Calculated properties

Calculations on Ga2PN in P-4m2 with PET-OMat-S (machine-learned potential) yield a volume of the unit cell (4 atoms) of 63.85 Å³ and a volume per atom of 15.96 Å³. Calculations on Zn4SeS3 in R3m with r²SCAN+rVV10 yield a unit cell volume (hexagonal axes) of 482.4 Å³ and a number of formula units Z of 3. Calculations on KNa2As (potassium sodium arsenide) in Fm-3m with r²SCAN+rVV10 yield a unit cell volume of 387.5 Å³, a number of atoms in the cell of 16 and a volume per atom of 24.22 Å³. With PBEsol, we obtain for CrTiCN in Cm a unit cell volume (Z = 2) of 71.74 Å³. With r²SCAN+U, we obtain for Lu2CrSbO7 in C2/c a cell volume V (Z = 12) of 1544 Å³. With optB88-vdW, we obtain for chalcopyrite-type zinc tin antimonide a conventional cell volume of 520.8 Å³, a number of formula units Z of 4 and a volume per atom of 32.55 Å³. With r2SCAN, we obtain for Ni4SnSiO8 in F-43m a cell volume V of 572.4 Å³ and a number of formula units Z of 4. With r2SCAN, we obtain for Li4CdSn2S7 (lithium cadmium tin sulfide) in Cc a cell volume V of 1266 Å³ and a number of atoms in the cell of 56. With r2SCAN, we obtain for Li3MoO3F3 in R3 a cell volume V (hexagonal axes, 30 atoms) of 302.9 Å³. With r2SCAN, we obtain for MgFeAg2 intermetallic in Pmma a volume of the unit cell (Z = 20) of 1296 Å³ and a volume per atom of 16.20 Å³. With r2SCAN, we obtain for BaPdSn2Sb (barium palladium tin antimonide) in I4mm a cell volume (10 atoms) of 275.7 Å³. With EAM (force field), we obtain for ZrAu2Al intermetallic in Fm-3m a unit cell volume of 310.6 Å³ and a number of atoms in the cell of 16.